Simulation summary

compound & space group & functional & remark & result \\
\hline
tetragonal Hg$_3$MgSe$_4$ & I$\bar{4}$2m & r2SCAN+SOC & The undoped crystal's own electrons and holes change the coefficient by 10 μV/K or more up to 10¹⁹ per cm³ at 600 K and up to 10²⁰ at 900 K, and the second set's often at heavier doping and lower temperature too. Those values, of which some even have their sign reversed, hang on the gap, and on giving electrons and holes the same relaxation time. r2SCAN usually makes a gap too narrow. HSE06 gives these bands a gap of 0.69 eV & intrinsic S at T = 300 K (DOS scattering model) -345 uV/K; intrinsic S at T = 600 K (DOS scattering model) -156 uV/K; intrinsic S at T = 900 K (DOS scattering model) -103 uV/K \\
cubic CoMnSb & Fm$\bar{3}$m & r2SCAN+SOC & - & orbital contribution to the Co magnetic moment with spins oriented along the a axis 0.028 μB \\
tetragonal RhLaAsO & P4/nmm & r²SCAN & - & incompressibility 97 GPa \\
ML Sb$_2$Te$_3$ on a Sb(01$\bar{1}$2) electrode & - & r2SCAN+rVV10 & - & unrelaxed work of separation W$_{sep}$ 0.364 J m-2; interlayer distance 3.46 Å; work function Φ of the contact 4.23 eV; change in vacuum level upon adsorption of the 2D material 0.0663 eV \\